Computed values

| Crystal | Symmetry | Theory | Barrier height for layer gliding [meV/Å²] | Interlayer slip barrier (harder-to-shear interface if there are two) [meV/Å²] |
|---|---|---|---|---|
| BiSn | R3m | r²SCAN+rVV10 | 2.19 | 2.19 |
| Ga2S3 | P321 | vdW-DF3-opt2 | 0.29 | 0.39 |
| rhombohedral Sb2Te3 | R-3m | r²SCAN+D4 | 2.29 | 2.29 |